DFT results

crystal, method, remark, result
Cu(001) on TaN-ended Ta2N(−12−11) (ε-Fe2N structure), r²SCAN+rVV10, -, ideal work of separation (W_sep) 3.35 J m⁻²; work of adhesion (lesser of the work of separation and twice the metal surface energy) 3.35 J m⁻²; wetting angle θ 49 °; interfacial separation 2.08 Å
SrIn2O4(101)/ZnO(10-10), r²SCAN+rVV10, -, separation work 1.32 J m⁻²; minimum atom–atom distance between film and substrate 2.00 Å; interface dipole -1.00 eV
Li3TaO4(001)/LaCuO2(01-12), r²SCAN+rVV10, -, separation work 1.15 J m⁻²; minimum atom–atom distance between film and substrate 1.97 Å; interface dipole 1.09 eV
P63/mmc WS2(0001) on P-3m1 CaMg2Bi2(0001), r²SCAN+rVV10, -, separation work 0.395 J m⁻²; minimum atom–atom distance between film and substrate 2.78 Å
Fm-3m MgSe(100) on I-42d CdGeAs2(100), r²SCAN+rVV10, -, separation work 0.347 J m⁻²; minimum atom–atom distance between film and substrate 2.50 Å; interface dipole -0.150 eV
Li2Te(110)/cubic GaN(110), r²SCAN+rVV10, -, separation work 1.37 J m⁻²; minimum atom–atom distance between film and substrate 2.00 Å; interface dipole -0.279 eV
Y2C(0001)/c-BN(110), r²SCAN+rVV10, this method failed a lab check: work of separation, separation work 1.94 J m⁻²
"VB(010)/Mg(10-11), fit 3", r²SCAN+rVV10, -, separation work 3.18 J m⁻²; minimum atom–atom distance between film and substrate 2.47 Å; work function of the film minus that of the substrate -0.0888 eV
PrOI(001)/Ag2ZnSiS4(010), r²SCAN+rVV10, -, separation work 0.232 J m⁻²; minimum atom–atom distance between film and substrate 3.63 Å; interface dipole -0.140 eV
TiSi2(001) [Fddd]/SrPd2(111), r²SCAN+rVV10, -, separation work 2.31 J m⁻²; minimum atom–atom distance between film and substrate 2.42 Å; work function of the film minus that of the substrate 0.716 eV
TiSb2(112)/cubic ZnS(110), r²SCAN+rVV10, this method failed a lab check: work of separation, separation work 0.806 J m⁻²
Pd3S(110)/Ag2GeO3(011), r²SCAN+rVV10, this method failed a lab check: work of separation, separation work 1.88 J m⁻²
CsCuO(100)/monoclinic BiVO4(010), r²SCAN+rVV10, -, separation work 0.559 J m⁻²; minimum atom–atom distance between film and substrate 2.95 Å; interface dipole -2.12 eV
AgCl(100)/BeTe(110), r²SCAN+rVV10, -, separation work 0.752 J m⁻²; minimum atom–atom distance between film and substrate 2.04 Å; interface dipole -1.25 eV
SrMg2As2(10-11)/Cu2CdSiSe4(010), r²SCAN+rVV10, -, separation work 0.536 J m⁻²; minimum atom–atom distance between film and substrate 2.27 Å; interface dipole -0.906 eV
Pnma NdScO3(001) on I-42d CuInSe2(110), r²SCAN+rVV10, -, separation work 1.20 J m⁻²; minimum atom–atom distance between film and substrate 1.93 Å; interface dipole -0.924 eV
LaPd3(100)/Ru(10-10), r²SCAN+rVV10, -, separation work 3.84 J m⁻²; minimum atom–atom distance between film and substrate 2.49 Å; work function of the film minus that of the substrate 0.0299 eV
Ca2V2O7(100)/HgCdO2(11-1), r²SCAN+rVV10, -, separation work 0.82 J m⁻²; minimum atom–atom distance between film and substrate 2.34 Å; interface dipole 0.43 eV
Ni(001)–MoSi2(101) interface, r²SCAN+rVV10, this method failed its lab check, ideal work of separation (W_sep) 4.26 J m⁻²; work of adhesion (lesser of the work of separation and twice the metal surface energy) 4.26 J m⁻²; wetting angle θ 63 °
"Fm-3m Rh(100) on Fm-3m Cu(100), fit 2", r²SCAN+rVV10, -, separation work 4.00 J m⁻²; minimum atom–atom distance between film and substrate 2.39 Å; work function of the film minus that of the substrate 0.617 eV
F-43m GaSb(110) on P42/mnm MgH2(100), r²SCAN+rVV10, -, separation work 0.608 J m⁻²; minimum atom–atom distance between film and substrate 1.73 Å; interface dipole 0.420 eV
PtGe2(110)/SrF2(110), r²SCAN+rVV10, this method failed a lab check: work of separation, separation work 0.37 J m⁻²
SnO2(101)/AlNbO4(20-1), r²SCAN+rVV10, -, separation work 1.21 J m⁻²; minimum atom–atom distance between film and substrate 2.05 Å; interface dipole 0.769 eV
MgAl2O4(110)/HgCdTe2(100) [zincblende (110)], r²SCAN+rVV10, -, separation work 0.487 J m⁻²; minimum atom–atom distance between film and substrate 2.20 Å; interface dipole -0.0949 eV
Pmmn TaNi3(010) on Fm-3m TiC(100), r²SCAN+rVV10, -, separation work 4.74 J m⁻²; minimum atom–atom distance between film and substrate 1.86 Å; work function of the film minus that of the substrate 0.132 eV
Ir(001)–TaN-ended tungsten carbide-structured TaN(10−11) interface, r²SCAN+rVV10, this method failed its lab check, ideal work of separation (W_sep) 4.94 J m⁻²; work of adhesion (lesser of the work of separation and twice the metal surface energy) 4.94 J m⁻²; wetting angle θ 67 °
RuO2(101)/Nb5Se4(110), r²SCAN+rVV10, -, separation work 1.75 J m⁻²; minimum atom–atom distance between film and substrate 1.94 Å; work function of the film minus that of the substrate 1.62 eV
P63/mmc NiSb(0001) on R-3m TlErS2(0001), r²SCAN+rVV10, this method failed a lab check: work of separation, separation work 0.907 J m⁻²
CoSi(110)/NbO2(100), r²SCAN+rVV10, this method failed a lab check: work of separation, separation work 1.34 J m⁻²
TiSi(210)/rhombohedral Al2O3(01-12), r²SCAN+rVV10, this method failed a lab check: work of separation, separation work 1.37 J m⁻²
β-W(100)/Zr(10-10), r²SCAN+rVV10, -, separation work 4.97 J m⁻²; minimum atom–atom distance between film and substrate 2.62 Å; work function of the film minus that of the substrate 0.67 eV
Fm-3m Au(100) on I4/mmm Ca4P2O(001), r²SCAN+rVV10, this method failed a lab check: work of separation, separation work 1.46 J m⁻²